DFT results

[DFT (r2SCAN)] Mo2Ni3Ge [R-3m, #166]: energy of formation = -0.18 eV/atom